First-principles data

Calculations on AgScO2(11-20) deposited on AlInN2(010) [wurtzite (10-10)], coincidence cell 3 with r2SCAN+rVV10 with HSE06 band edges yield a valence offset (film less substrate) of -0.693 eV and a conduction offset (film less substrate) of 0.315 eV.

With r2SCAN+rVV10, we obtain for C17H18OS2 (Iba2) an electron mass (along a) of 1.9 m_e, an electron mass (along c) of 2.0 m_e and an electron mass (along b) of 12 m_e.